Simulation summary

RaLa₂PdO₅ (P4/mbm, no. 127); r²SCAN; conduction-band density-of-states effective mass 22 m₀; CB effective density of states at room temperature 2.6e+21 cm⁻³; splitting between the lowest and second-lowest conduction bands 0.00 eV; effective hole mass 3.5 m₀; valence band DOS mass 6.4 m₀; 300 K effective density of valence-band states NV 4.1e+20 cm⁻³